Simulation summary

Ti2InN (space group No. 160), substitutional oxygen on the nitrogen site (O_N), 1 in 7 by SevenNet-0 (machine-learned potential) → energy of substitution -0.63 eV
Ga8P2As3Sb3 (space group No. 6), substitutional tin on the gallium site (Sn_Ga) (site 1 of 8), 1 in 16 by r²SCAN+D3(BJ)-ATM → energy of substitution 1.28 eV
anosovite-type Ta3N5, substitutional vanadium on the tantalum site (site 2 of 2), 1 in 18 by PET-MAD-S 1.6 (machine-learned potential) → energy of substitution 1.55 eV
BSi2P (space group I-42d), Sn substituting for P, 1 in 16 by PET-MAD-S 1.6 (machine-learned potential) → energy of substitution 2.59 eV
η2-AlCu (space group No. 12), substitutional palladium on the aluminum site (Pd_Al) (next to 5 Al and 6 Cu), 1 in 15 by mBEEF (remark: doubtful: it includes the strain energy of another functional's geometry) → energy of substitution -0.66 eV
CdHg6SeTe6 (space group No. 44), substitutional indium on the mercury site (In_Hg) (site 1 of 3), 1 in 12 by N12 (remark: doubtful: it includes the strain energy of another functional's geometry) → energy of substitution 0.07 eV
pyrochlore-type In2Si2O7, substitutional zinc on the indium site (Zn_In), 1 in 8 by MACE-MPA-0 (machine-learned potential) → energy of substitution 0.66 eV
IrRhNiAl3 (space group No. 156), substitutional zinc on the aluminum site (Zn_Al) (next to 3 Ir, 2 Ni and 3 Rh), 1 in 18 by DFT-HSE06 (remark: doubtful) → energy of substitution 1.03 eV
Ca2YAu2AgIn3 (space group No. 8), substitutional cadmium on the calcium site (Cd_Ca), 1 in 6 by DFT-HSE06 → energy of substitution 1.36 eV
TaW3S2Se6 (space group No. 6), substitutional arsenic on the selenium site (As_Se) (site 5 of 6), 1 in 12 by HSE06+D3(BJ) → energy of substitution 1.65 eV
In3AlSe6 (space group Cm), Zr substituting for In (4-fold site), 1 in 12 by HSE06+D3(BJ) (remark: doubtful: it includes the strain energy of another functional's geometry) → energy of substitution -2.06 eV
ScSbO4 (space group C2/c), Se substituting for O (next to 2 Sb and 1 Sc), 1 in 16 by r²SCAN+rVV10 → energy of substitution 5.06 eV
Sc6Al2CN (space group No. 139), substitutional zinc on the aluminum site (Zn_Al), 1 in 6 by DFT-HSE06 (remark: doubtful: it includes the strain energy of another functional's geometry) → energy of substitution 0.55 eV
CdBi2 (space group No. 98), substitutional gallium on the cadmium site (Ga_Cd), 1 in 8 by DFT-HSE06 → energy of substitution 0.24 eV
La6Ir2CoAu (space group No. 146), substitutional rhodium on the iridium site (Rh_Ir) (next to 1 Au and 6 La), 1 in 6 by SevenNet-l3i5 (machine-learned potential) → energy of substitution 0.13 eV
AlAs (space group No. 136), substitutional antimony on the arsenic site (Sb_As), 1 in 16 by PET-OMat-S (machine-learned potential) → energy of substitution 0.86 eV
K3AuSn4 (space group Pmmn), Bi substituting for Sn (site 2 of 2), 1 in 16 by r²SCAN+rVV10 → energy of substitution 0.16 eV
In3GaAs4 (space group Amm2), Ge substituting for In (site 2 of 4), 1 in 12 by r²SCAN+rVV10 (remark: doubtful) → energy of substitution 1.31 eV
MgZnSeTe (space group No. 160), substitutional arsenic on the selenium site (As_Se), 1 in 7 by DFT-HSE06 (remark: doubtful: it includes the strain energy of another functional's geometry) → energy of substitution 2.98 eV
high-pressure UO3, substitutional hydrogen on the oxygen site (H_O) (site 1 of 3), 1 in 24 by DFT-PBEsol → energy of substitution 3.59 eV
ZnSnSb2 (space group I-42d), Re substituting for Zn, 1 in 8 by DFT-PBEsol → energy of substitution 2.94 eV
TiV2N (space group No. 129), substitutional manganese on the titanium site (Mn_Ti), 1 in 8 by DFT-r2SCAN (remark: doubtful) → energy of substitution 2.46 eV
Zn7Se2Te5 (space group No. 8), substitutional bismuth on the tellurium site (Bi_Te) (site 1 of 5), 1 in 15 by DFT (LDA) (remark: doubtful: it includes the strain energy of another functional's geometry) → energy of substitution 1.84 eV
Li4Ca2MgSi2N6 (space group C2/m), In substituting for Si, 1 in 4 by MACE-MPA-0 (machine-learned potential) → energy of substitution 4.85 eV
orthorhombic perovskite YGaO3, substitutional phosphorus on the oxygen site (P_O) (4-fold site), 1 in 24 by SevenNet-l3i5 (machine-learned potential) → energy of substitution 6.24 eV
Ba2LaCu5S6 (space group No. 12), substitutional nitrogen on the sulfur site (N_S) (3-fold site), 1 in 12 by DFT-HSE06 (remark: doubtful: it includes the strain energy of another functional's geometry) → energy of substitution 3.77 eV
SrB2S4 (space group No. 10), substitutional oxygen on the sulfur site (O_S) (site 2 of 2), 1 in 16 by DFT-PBEsol → energy of substitution -2.45 eV
KZnSb (space group No. 187), substitutional lithium on the zinc site (Li_Zn), 1 in 8 by MACE-MPA-0 (machine-learned potential) → energy of substitution -0.21 eV
TiNb7 (space group I4/mmm), Hf substituting for Nb (site 1 of 3), 1 in 28 by PET-MAD-S 1.6 (machine-learned potential) → energy of substitution 0.28 eV
HfZr3O (space group No. 166), substitutional fluorine on the oxygen site (F_O), 1 in 7 by DFT-r2SCAN → energy of substitution 1.98 eV
Ag2HgSnS2Te2 (space group C2), Tl substituting for Hg, 1 in 4 by DFT-r2SCAN → energy of substitution 0.21 eV
KTlCl2 (space group No. 160), substitutional europium on the potassium site (Eu_K), 1 in 7 by PET-OMat-S (machine-learned potential) → energy of substitution -0.51 eV